Simulation summary

Compound  Symmetry  Method  Remark  Result
Na2La2Se3S  Cm  PBEsol+D3(BJ)  -  unit-cell volume 408.7 Å³; number of atoms in the cell 16
BeZn2S2Se  P3m1  PBEsol  -  unit-cell volume (6 atoms) 111.3 Å³
Bi3SiS6  Cmc21  r2SCAN+rVV10  -  unit-cell volume 988.4 Å³; number of formula units Z 4
CsCl-type CsAu  Pm-3m  PBE0  -  unit-cell volume 83.60 Å³; number of formula units Z 1; volume per atom 41.80 Å³
RhTi5Al6 intermetallic  P4/mmm  LDA  -  unit-cell volume (Z = 1) 180.7 Å³; volume per atom 15.05 Å³
S  P3121  PBE  doubtful: it relaxed to a cell whose proportions differ from the given one's by over 8%  unit-cell volume 84.76 Å³; number of atoms in the cell 3
InAl2P2Sb  Cm  PET-OMat-S (machine-learned potential)  -  unit-cell volume 610.2 Å³; number of atoms in the cell 24
MgZnHf4N6I2  I4/mmm  PW91  -  unit-cell volume 428.1 Å³; number of formula units Z 2
TaNbV2GeSi  Pm  r²SCAN  -  unit-cell volume 179.0 Å³; number of formula units Z 2; volume per atom 14.92 Å³
Y2PbZrO6  R32  PBEsol  -  unit-cell volume (hexagonal axes, 30 atoms) 438.5 Å³; volume per atom 14.62 Å³
RbPbPS4  P212121  r²SCAN  -  unit-cell volume (28 atoms) 776.2 Å³
zinc indium selenide (ZnIn2Se4)  Fmm2  PET-OMAD-S+D3(BJ) (machine-learned potential)  -  unit-cell volume (28 atoms) 709.4 Å³
Co2Zn11 intermetallic  I-43m  PBEsol  -  unit-cell volume 680.0 Å³; number of atoms in the cell 52; volume per atom 13.08 Å³
Pd6AuIn2  C2/m  PBEsol  -  unit-cell volume (18 atoms) 285.9 Å³
calcium magnesium osmium silicide (CaMgOs2Si2)  P4mm  r²SCAN  -  unit-cell volume 110.6 Å³; number of atoms in the cell 6
iron cobalt manganese boride (Fe4CoMn3B4)  Amm2  PET-OMat-S (machine-learned potential)  -  unit-cell volume (Z = 2) 214.1 Å³; volume per atom 8.920 Å³
Cr2Pt9Ag intermetallic  P4/mmm  r²SCAN  -  unit-cell volume (Z = 1) 181.4 Å³
Cs3Li2I5  Imm2  PBEsol  -  unit-cell volume 798.4 Å³; number of formula units Z 2
calcium magnesium selenide (CaMgSe2)  P4/mmm  PET-OMAD-S (machine-learned potential)  -  unit-cell volume 91.83 Å³; number of atoms in the cell 4
lutetium titanium tantalum silicide (Lu2TiTa2Si4)  P4_1  r²SCAN  -  unit-cell volume 616.0 Å³; number of formula units Z 4
MnCrOs2O5F3  Pmn21  r²SCAN  -  unit-cell volume (24 atoms) 268.1 Å³; volume per atom 11.17 Å³
GdSbSO2  Cm  PBEsol  -  unit-cell volume (20 atoms) 390.4 Å³
hafnium fluoride (HfF4)  P2_1/c  r²SCAN  -  unit-cell volume 235.6 Å³; number of formula units Z 4; volume per atom 11.78 Å³
Ga3PAsSb  P3m1  PBEsol  -  unit-cell volume (6 atoms) 142.1 Å³
Rb2BrF6  C2/m  r²SCAN  -  unit-cell volume (18 atoms) 309.1 Å³
RbEuAsS3  P21/c  r2SCAN+rVV10  -  unit-cell volume 628.1 Å³; number of formula units Z 4
potassium tin phosphide (KSnP)  R-3m  r2SCAN+rVV10  -  unit-cell volume (hexagonal axes, 18 atoms) 521.5 Å³
In2Ga  Cmcm  PBEsol  -  unit-cell volume 276.5 Å³; number of formula units Z 4
YThBi4 intermetallic  P4mm  r2SCAN+rVV10  -  unit-cell volume 186.0 Å³; number of formula units Z 1
tungsten selenide (WSe3)  P4/ncc  PBE  doubtful  unit-cell volume 524.8 Å³; number of formula units Z 4; volume per atom 32.80 Å³
BaLaMnF7  P21/c  r2SCAN+U  -  unit-cell volume 593.6 Å³; number of atoms in the cell 40
silver aluminum tin sulfide (AgAlSnS4)  Imma  r²SCAN  -  unit-cell volume 577.6 Å³; number of formula units Z 4